{"compound": "YHgTc2O8", "space_group": "P-3m1", "method": "HSE", "calculated gap of one spin [eV]": 2.02}
{"compound": "CuNiCrO4", "space_group": "Imma", "method": "HSE", "calculated gap of one spin [eV]": 4.22}